DFT (r2SCAN) predicts that cubic GeSi₆₄ [P-43m, No. 215] (at 300 kelvin) has a median free path of the heat carriers of 27 nm, a median speed of heat-carrying phonons of 3.1 km/s and a median lifetime of heat-carrying phonons of 9.7 ps. HSEsol gives neutral Fe on the Ta site (Fe_{Ta}) in trigonal K₃Ta₂FeO₉ [P-3m1, No. 164] (periodic cell with 30 atoms) a calculated largest energy gap near the Fermi level of 0.457 eV, a calculated gap between the highest occupied and lowest unoccupied levels of 0.000 eV, a net spin magnetic moment per cell of 13 μB and a largest on-site spin moment of 4.055 μB.